| Compound | Space group | Method | Result |
|---|---|---|---|
| LaY$_2$Ni$_4$Ga$_2$ | C2/m, #12 | r2SCAN | average La Bader charge 1.34 e; average Y Bader charge 1.55 e; average Ni Bader charge -0.87 e; average Ga Bader charge -0.47 e |
| orthorhombic Y$_3$Ge$_5$ (010) grown on orthorhombic Pd$_3$B (010) | - | r2SCAN+rVV10 | separation work 2.86 J m⁻²; shortest interfacial contact distance 2.41 Å; work function of Y$_3$Ge$_5$ minus that of Pd$_3$B -0.569 eV |